Computed values

Within r2SCAN+rVV10, trigonal Rb₃NaI₂ in No. 164 is found to have a unit cell volume (6 atoms) of 334.1 Å³ and a volume per atom of 55.68 Å³.
Within vdW-DF3-opt2, tetragonal K₂ZnSn₂Se₆ in No. 130 is found to have a volume of the unit cell (44 atoms) of 1296 Å³.
Within rev-vdW-DF2, monoclinic Zr₆P₃Se₄S₂ in No. 12 is found to have a cell volume V (30 atoms) of 650.8 Å³.
orthorhombic NbRh in No. 51 was studied in DFT-PBEsol, where its unit cell volume (4 atoms) equals 61.57 Å³ and its volume per atom equals 15.39 Å³.
rhombohedral Sc₄Rh₂NiGa in No. 166 was studied in PET-OMat-S (machine-learned potential), where its cell volume (hexagonal axes, 24 atoms) equals 413.8 Å³.
tetragonal Nb₃C₂ in No. 127 was studied in DFT-r2SCAN, where its cell volume (Z = 2) equals 121.3 Å³.
Within DFT-PBE, DyPt2In in Fm-3m is found to have a volume of the conventional unit cell (16 atoms) of 315.2 Å³ and a volume per atom of 19.70 Å³.
tetragonal Li₂CuF₆ in No. 136 was studied in DFT-r2SCAN, where its conventional cell volume (18 atoms) equals 183.2 Å³.
tetragonal Y₂CuO₂ in No. 139 was studied in DFT-r2SCAN, where its volume of the conventional unit cell equals 176.5 Å³ and its number of atoms in the cell equals 10.
Within rMS-RPBEl, monoclinic CaMgAsO₄F in No. 15 is found to have a volume of the unit cell (32 atoms) of 414.3 Å³ and a volume per atom of 12.95 Å³.
Within DFT-HSE06, monoclinic NbMo₂Pt₂Si₆ in No. 8 is found to have a volume of the conventional unit cell of 314.7 Å³ and a number of formula units Z of 2.
Within DFT-r2SCAN, monoclinic Cu₂CdSnSe₃S in No. 8 is found to have a conventional cell volume of 378.2 Å³ and a number of atoms in the cell of 16.